DFT results

When orthorhombic Ti<sub>2</sub>TaB<sub>4</sub> in Immm, #71 is calculated with r²SCAN, the reflectivity at 450 nm is 48 %, the reflectivity at 550 nm is 50 %, the reflectivity at 633 nm is 53 % and the reflectivity at 650 nm is 54 %.
We ran r²SCAN on HoAs in Fm-3m and found that its reflectivity at 450 nm is 35 %, its reflectivity at 550 nm is 35 %, its reflectivity at 633 nm is 37 % and its reflectivity at 650 nm is 38 %.
We ran r²SCAN on tetragonal Y<sub>2</sub>ZrGaN in P4/mmm, #123 and found that its reflectivity at 450 nm is 54 %, its reflectivity at 550 nm is 54 %, its reflectivity at 633 nm is 54 % and its reflectivity at 650 nm is 54 %.
When tetragonal Y<sub>2</sub>IrPt<sub>3</sub>Ge<sub>4</sub> in P-4m2, #115 is calculated with r²SCAN, the reflectivity at 450 nm is 41 %, the reflectivity at 550 nm is 47 %, the reflectivity at 633 nm is 56 % and the reflectivity at 650 nm is 57 %.
When monoclinic Ba<sub>4</sub>IrAuBr<sub>2</sub> in P2/m, #10 is calculated with r²SCAN+rVV10, the reflectivity at 450 nm is 27 %, the reflectivity at 550 nm is 22 %, the reflectivity at 633 nm is 22 % and the reflectivity at 650 nm is 21 %.
When tetragonal YCu<sub>2</sub>Al<sub>9</sub> in I4<sub>1</sub>/amd, #141 is calculated with r²SCAN, the reflectivity at 450 nm is 74 %, the reflectivity at 550 nm is 77 %, the reflectivity at 633 nm is 78 % and the reflectivity at 650 nm is 78 %.
When tetragonal CrFe<sub>2</sub>PtN in P4/mmm, #123 is calculated with r²SCAN, the reflectivity at 450 nm is 49 %, the reflectivity at 550 nm is 56 %, the reflectivity at 633 nm is 59 % and the reflectivity at 650 nm is 60 %.
We ran r²SCAN on Ca4IrGa3 in Pmm2 and found that its reflectivity at 450 nm is 44 %, its reflectivity at 550 nm is 53 %, its reflectivity at 633 nm is 52 % and its reflectivity at 650 nm is 52 %.
We ran r²SCAN on cubic MgAl<sub>2</sub> in Fd-3m, #227 and found that its reflectivity at 450 nm is 86 %, its reflectivity at 550 nm is 86 %, its reflectivity at 633 nm is 84 % and its reflectivity at 650 nm is 84 %.
We ran r²SCAN on hexagonal ScZr<sub>2</sub> in P6/mmm, #191 and found that its reflectivity at 450 nm is 64 %, its reflectivity at 550 nm is 54 %, its reflectivity at 633 nm is 52 % and its reflectivity at 650 nm is 52 %.
We ran r²SCAN on cubic Ca<sub>5</sub>B<sub>3</sub>N<sub>6</sub> in Im-3m, #229 and found that its reflectivity at 450 nm is 11 %, its reflectivity at 550 nm is 9 %, its reflectivity at 633 nm is 8 % and its reflectivity at 650 nm is 7 %.
When MgGa6Sn in Amm2 is calculated with r²SCAN, the reflectivity at 450 nm is 89 %, the reflectivity at 550 nm is 89 %, the reflectivity at 633 nm is 88 % and the reflectivity at 650 nm is 88 %.